Computed values

compound; space group; method; vibrational frequency with the highest IR intensity [1/cm]; band strength A of the most intense IR absorption [km/mol]; total infrared intensity [km/mol]; highest polar longitudinal optical phonon frequency [1/cm]
barium cuprate (BaCuO2); No. 63; PBEsol+U; 421; 654; 2233; 608
Cu2InGaS4; No. 82; r2SCAN; 305; 546; 1914; 365